Computed values

VTiCa$_{2}$N$_{4}$ (P4mm, #99), u: 6.1, j: 0.0, double counting: fixed, bands: pbesol, kelvin: 600 by PBEsol+DMFT at 600 K with U = 6.1 eV, J = 0 eV and a fixed double counting, paramagnetic → paramagnet's gap by DMFT 0.0 eV, mass enhancement by DMFT 1.84, electronic heat capacity coefficient γ by DMFT, per formula unit 16.0 mJ/(mol K²), paramagnet's largest lasting local moment along one axis by DMFT 0.51 μB, largest instantaneous local moment along one axis by DMFT 1.54 μB
Rh$_{2}$SrP$_{2}$ (I4/mmm, #139) by r2SCAN → interband ε2 (3 eV) 9.6, interband ε2 (5 eV) 6.5
ScMoB2 (Amm2), (010) surface, 4.9 Å film by HSE06 → calculated band gap 0.00 eV
PbCdK$_{2}$ (Cmcm, #63) by r2SCAN → elastic constant (C11) 29.3 GPa, elastic constant (C12) 5.3 GPa, elastic constant (C13) 5.0 GPa, elastic constant (C22) 28.0 GPa, elastic constant (C23) 13.0 GPa, elastic constant (C33) 24.1 GPa
MgSO$_{3}$ (Pnma, #62) by r2SCAN → mean Bader basin volume (Mg) 5.1 Å³, mean Bader basin volume (S) 11.6 Å³, mean Bader basin volume (O) 15.7 Å³
GeAsSe (Pnna), P on Se's site by r²SCAN+rVV10 with HSE06 band edges → zero phonon line (electron capture at charge 0) 1.20 eV, relaxation energy (electron capture at charge 0) 0.18 eV, mean phonon energy (electron capture at charge 0) 26 meV, lower bound on the Huang Rhys factor (electron capture at charge 0) 7.1, classical barrier to nonradiative capture (electron capture at charge 0) 1.41 eV
BiSiSe$_{3}$ (R-3, #148) by r²SCAN and r²SCAN+rVV10 → static permittivity 21.7
SrHgSn (P63mc), (11-20) surface, 4.9 Å film by r2SCAN → surface energy 0.73 J/m²
C$_{13}$H$_{9}$ClO$_{4}$ (P2$_{1}$, #4) by r²SCAN+rVV10 → energy above hull 291 meV/atom, cohesive energy 5.21 eV/atom, density 1.63 g/cm³
RhSbAs (P2$_{1}$/c, #14), holes by HSE06 + SOC → Seebeck coefficient at 300 K (doping 1e+18 per cm³) 543 μV/K, Seebeck coefficient at 300 K (doping 1e+19 per cm³) 348 μV/K, Seebeck coefficient at 300 K (doping 1e+20 per cm³) 173 μV/K, Seebeck coefficient at 300 K (doping 1e+21 per cm³) 57 μV/K
tetragonal MoMgSr$_{2}$O$_{6}$, Mg$_\text{Sr}$ defect by HSE06 → transition level above valence band (+3/+2) 0.69 eV, transition level below conduction band (+3/+2) 2.85 eV, transition level above valence band (+2/0) 1.21 eV, transition level below conduction band (+2/0) 2.34 eV
BiSnTi$_{6}$ (Amm2, #38) by r2SCAN → calculated band gap 0.00 eV
PtBa (Cmcm, #63) by r2SCAN → field gradient Vzz (Ba) -4.70 ×10²¹ V/m², field gradient's asymmetry (Ba) 0.27, quadrupole coupling size (Ba) 26.8 MHz, highest NQR line (Ba) 13.6 MHz
Pd$_{6}$MnMg$_{3}$ (P2$_{1}$/m, #11) by r2SCAN → volume 15.4 Å³ per atom
Ni6InTe2 (I4mm) by r2SCAN → volume 15.1 Å³ per atom
Zn3S2Se (Cmc21) by r2SCAN → energy of formation -0.94 eV per atom
Sr2HfZrS6 (P21/c), P on S's site by the study of a defect (r²SCAN, along one configuration coordinate) → room-temperature width of the acceptor's emission band 0.38 eV, defect's Huang-Rhys factor 16.5
Cu$_{2}$LuSi$_{2}$(101) (I4/mmm, #139), outermost layer Cu, subsurface Si and, on the other side, outermost layer Lu, subsurface Cu by r2SCAN → mean surface energy 1.81 J/m², mean tensile surface stress averaged over directions 0.7 N/m
sinoite (Si$_{2}$N$_{2}$O), applied [100]–[010] shear of +2.4% by HSE06+BSE → refractive index at 589 nm with excitons 1.882 [measured: unstrained Si2N2O (sinoite, Cmc21): refractive index = 1.855 (at 589 nm, middle principal value)]
HfSb (Cmcm, #63) by r2SCAN → elastic constant (C44) 44.6 GPa, elastic constant (C55) 85.6 GPa, elastic constant (C66) 82.2 GPa
NiPo (P4/nmm, #129) by r2SCAN → magnetisation μ0M in r2SCAN 0.00 T
amorphous Ge–As–Sb–Se (23 at.% Ge, 18 at.% As, 18 at.% Sb and 41 at.% Se) by r²SCAN+rVV10 (remark: a learned potential made the glass) → harmonic heat capacity (100 K) 0.209 J/(g K), harmonic heat capacity (150 K) 0.248 J/(g K), harmonic heat capacity (200 K) 0.266 J/(g K), harmonic heat capacity (250 K) 0.276 J/(g K), harmonic heat capacity (300 K) 0.281 J/(g K), harmonic heat capacity (400 K) 0.287 J/(g K)
SnMnO$_{4}$ (Cmmm, #65), temp. 600 K by r²SCAN+U → lattice thermal conductivity 17 W/(m K), isotopically pure lattice thermal conductivity 17 W/(m K), lattice thermal conductivity in 100 nm grains 12 W/(m K), lattice thermal diffusivity 4.9 mm²/s, isochoric heat capacity 3.53 MJ/(m³ K), heat capacity weighted anharmonic linewidth percent of frequency 1.9
MgSrTe$_{2}$ (R-3m, #166) by r²SCAN+rVV10 → mean Bader basin volume (Sr) 20.1 Å³, mean Bader basin volume (Mg) 7.1 Å³, mean Bader basin volume (Te) 48.9 Å³
HgCu$_{2}$GeTe$_{2}$Se$_{2}$ (C2, #5), N$_\text{Se}$ defect, growth conditions giving the lowest defect formation energy by r²SCAN+rVV10 with HSE06 band edges → formation energy with Fermi level at valence band top (charge 0) 2.80 eV, formation energy with Fermi level at valence band top (charge -1) 2.86 eV
C$_{28}$H$_{20}$Cl$_{8}$N$_{4}$O$_{10}$ (P-1, #2) by r²SCAN+rVV10 → energy of formation -0.15 eV per atom
In$_{0.75}$Al$_{0.25}$Sb/In$_{0.875}$Ga$_{0.125}$P$_{0.375}$Sb$_{0.625}$ on In$_{0.75}$Al$_{0.25}$Sb(001) by HSE06 + SOC (remark: a layer has next to no gap) → electron barrier from the first layer into the second -0.494 eV, hole barrier from the first layer into the second -0.015 eV, calculated first layer's gap 0.529 eV, calculated second layer's gap 0.020 eV
Sb$_{3}$AsS$_{6}$ (Pmc2$_{1}$, #26) by r²SCAN+rVV10 shifted to the HSE06 gap → refractive index at 589 nm (along a) 4.58, refractive index at 589 nm (along b) 4.02, refractive index at 589 nm (along c) 3.34
In$_{9}$Ag$_{2}$Eu$_{3}$ (Immm, #71) by r2SCAN → field gradient Vzz (Ag) -0.92 ×10²¹ V/m², field gradient's asymmetry (Ag) 0.05
Al$_{3}$BaGe$_{2}$ (C2/m, #12) by r2SCAN → absorption of a small sphere in water (400 to 700 nm) 8.4 μm²/μm³, absorption of a small sphere in water (700 to 1350 nm) 4.1 μm²/μm³
Nb$_{2}$PdS$_{4}$Se$_{2}$ (C2/m, #12) by optB86b-vdW → density of states within about 0.4 eV of the Fermi level 0.180 states/eV per atom
Cu2UO2(PO4)2 (C2/m) by r²SCAN+U → field gradient Vzz (Cu) -17.6 ×10²¹ V/m², field gradient's asymmetry (Cu) 0.12, quadrupole coupling size (Cu) 93.7 MHz, highest NQR line (Cu) 46.9 MHz, field gradient Vzz (P) -1.85 ×10²¹ V/m², field gradient's asymmetry (P) 0.57